Calculations on IrO3 (space group R-3c) with r2SCAN yield a bulk modulus of 131 GPa.
Calculations on MoN3V2 (space group P-6m2) with r2SCAN yield a bulk modulus of 359 GPa.